Calculations on Ag2BiScS4 (P2/m) with r2SCAN + SOC (remark: The undoped crystal's own electrons and holes change the coefficient by 10 μV/K or more up to 10¹⁸ per cm³ at 900 K, and the second set's often at heavier doping and lower temperature too. Those values hang on the gap, and on giving electrons and holes the same relaxation time. r2SCAN usually makes a gap too narrow. HSE06 gives these bands a gap of 1.15 eV) yield a undoped Seebeck coefficient (best conducting, 600 K) of 436 μV/K, a undoped Seebeck coefficient (best conducting, 900 K) of 299 μV/K, a undoped Seebeck coefficient (second, 600 K) of -260 μV/K, a undoped Seebeck coefficient (second, 900 K) of -5 μV/K, a undoped Seebeck coefficient (third, 600 K) of 215 μV/K and a undoped Seebeck coefficient (third, 900 K) of 226 μV/K. With GGA-PBEsol, we obtain for Ba2TiOS3 (Immm) a hole mass (harmonic mean over directions) of 0.583 m_e, a shear modulus (Hill average) of 36.03 GPa, a Young's modulus (Hill average) of 93.12 GPa, a Poisson's ratio (Hill average) of 0.292 and a longitudinal speed of sound in a polycrystal of 5.093 km/s. With r2SCAN+SOC, we obtain for BaLa2SnO6 (R3) (under uniaxial strain of +3% in the [0001] direction, other dimensions fixed) an energy relative to the unstrained cell of 4.646 meV/atom and a uniaxial stress, positive in tension of 2.909 GPa. Calculations on FrYCuS3 (Cmcm) with r2SCAN+rVV10 yield a mean Bader basin volume (Fr) of 39.9 Å³, a mean Bader basin volume (Y) of 14.2 Å³, a mean Bader basin volume (Cu) of 13.1 Å³ and a mean Bader basin volume (S) of 31.1 Å³. Calculations on CrTa2Te6 (P-1) with r2SCAN+rVV10 yield an elastic constant (C45) of -2.2 GPa, an elastic constant (C46) of -5.2 GPa and an elastic constant (C56) of 2.1 GPa. Calculations on ScZr2Cu2 (P4/mbm) with r²SCAN yield an electrons per atom (filled shells, Sc 3d) of 1.7, a band centre from the Fermi level (filled shells, Sc 3d) of -1.31 eV, an electrons per atom (filled shells, Zr 4d) of 3.3, a band centre from the Fermi level (filled shells, Zr 4d) of -1.74 eV, an electrons per atom (filled shells, Cu 3d) of 9.6 and a band centre from the Fermi level (filled shells, Cu 3d) of -3.69 eV. With r2SCAN+rVV10, we obtain for CrVSe4 (P2/m) an elastic constant (C46) of -0.3 GPa. Calculations on a (110) slab of RbIO3 (Pmn2_1) (10.9 Å thick) with HISS+SOC yield a surface electron affinity of 1.84 eV. Calculations on CdSnP2(110) (I-42d) with an AlGaAs2(112) (P-4m2) [zincblende (110)] overlayer, fit 3 with r2SCAN+rVV10 (remark: not checked against measurements) yield a valence offset (film less substrate) of -0.01 eV and a conduction offset (film less substrate) of 0.53 eV. Calculations on Np2VCl8 (C2/m) with r2SCAN+U+rVV10 yield a field gradient Vzz (V) of 0.99 ×10²¹ V/m², a field gradient's asymmetry (V) of 0.81, a quadrupole coupling size (V) of 1.25 MHz and a highest NQR line (V) of 0.249 MHz. With GGA-PBEsol, we obtain for HfMn3Ga8 (P3m1) a density of states within about 0.4 eV of the Fermi level of 0.475 states/eV per atom, a spin polarisation near the Fermi level of -1.42 % and a largest spin moment on one atom of 3.287 μB. With r2SCAN+U, we obtain for Na2InCrF8 (Cmmm) a hole mass (along a) of 28 m_e.